DFT results

crystal; space group; functional; result
URh2Pb2; I4/mmm; DFT (PBEsol); cell volume (10 atoms) 217.2 Å³
BrCY; C2/m; PBE+D3(BJ); "volume of the unit cell 252.3 Å³; number of atoms in the cell 12"